DFT results

compound; space group; functional; undoped carriers of each sign (900 K) [per cm³]
Ca4SbAsO; I4mm; r2SCAN + SOC; 7.9e+15